Computed values

| Crystal | Space group | Theory | MLIP harmonic C$_{V}$(298 K) [J/(mol K)] |
|---|---|---|---|
| tetragonal AlAsO$_{4}$ | I$\bar{4}$ | a learned potential, harmonic, at constant volume, without any electrons' part, on a structure that the potential relaxed and DFT didn't | 98.4 |
| monoclinic Ge$_{2}$TeS$_{6}$ | C2 | PET-MAD, harmonic, at constant volume, on a structure that the potential relaxed and DFT didn't | 200.7 |
| tetragonal Sr$_{4}$CoN$_{3}$ (strontium cobalt nitride) | I4/mmm | PET-OMat, harmonic, at constant volume, on a structure that the potential relaxed and DFT didn't | 177.6 |
| Sn2WO7 | P21 | PET-MAD, harmonic, at constant volume, on a structure that the potential relaxed and DFT didn't | 184 |
| monoclinic LaGa$_{3}$O$_{6}$ (lanthanum gallium oxide) | C2/c | PET-MAD, harmonic, at constant volume, on a structure that the potential relaxed and DFT didn't | 192 |
| orthorhombic Zn$_{3}$SnO$_{5}$ (zinc tin oxide) | Pmn2$_{1}$ | PET-MAD, harmonic, at constant volume, on a structure that the potential relaxed and DFT didn't | 175.5 |
| monoclinic Ca$_{2}$FeOsO$_{6}$ (calcium iron osmium oxide) | P2$_{1}$/c | a learned potential, harmonic, at constant volume, without any electrons' part, on a structure that the potential relaxed and DFT didn't | 195 |
| NiW2O7 | C2/c | PET-OMat, harmonic, at constant volume, on a structure that the potential relaxed and DFT didn't | 186 |